r²SCAN+rVV10 gives monoclinic SiAs (C2/m) a net moment of 0.00 μB per formula unit.

r²SCAN+U predicts that lanthanum chromium fluoride (LaCrF7) (#14) has a net moment of 2.00 μB per formula unit.

r²SCAN gives RuCaBO5 (#15) a net moment of 0.00 μB per formula unit.

vdW-DF-cx predicts that ScYS2I2 (#25) has a net moment of 0.00 μB per formula unit.